Simulation summary

Task: estimate the r²SCAN result for Pd4CuSb [Cmmm].
Answer: states at the Fermi level 0.41 per eV per atom

Q: What does r²SCAN+U give for the (131) facet of YWO4 [Cmmm] (O termination above YWO2, from the bulk band edges)?
A: The surface ionization energy is 5.07 eV.

Task: estimate the HSE06 result for a C dopant on a P site (C_P) in CuIn2PS2 [I-4m2].
Answer: transition level above valence band (0/-1) 0.05 eV and transition level below conduction band (0/-1) 0.93 eV

Task: estimate the r²SCAN result for YZrAu6 [Pmm2].
Answer: permittivity at 633 nm (ε1) -0.05 and permittivity at 633 nm (ε2) 15

Q: What does r²SCAN shifted to the HSE06 gap give for NaLi2Sb3S6 [C2/m]?
A: The refractive index at 589 nm (at 36° from a) is 3.25, the refractive index at 589 nm (at 48° from c) is 3.83 and the refractive index at 589 nm (along b) is 4.02.

Task: estimate the r²SCAN result for RbKTeF6 [P3].
Answer: energy of formation -2.64 eV/atom

Q: What does r²SCAN+rVV10 with HSE06 band edges give for the CuSbS2(001)/SiS2(010) heterojunction?
A: The valence offset (film less substrate) is 1.35 eV and the conduction offset (film less substrate) is -0.89 eV.

Task: estimate the r²SCAN result for LiAlB14 [Imma].
Answer: electron Frohlich coupling 1.09, electron polaron binding 32 meV, electron polaron mass 0.53 m_e, hole Frohlich coupling 1.44, hole polaron binding 41 meV and hole polaron mass 0.93 m_e